CoSbS (Pbca) was studied in r2SCAN meta-GGA, where its calculated least direct gap with spin-orbit coupling equals 0.68 eV. As measured, it has a band gap of 0.69 eV (thermal gap from high-temperature resistivity, Arrhenius fit of resistivity). Tl₂Rb₃Br₅ (C2/m, monoclinic) was studied in r2SCAN+rVV10, where its calculated least direct gap with spin-orbit coupling equals 3.40 eV.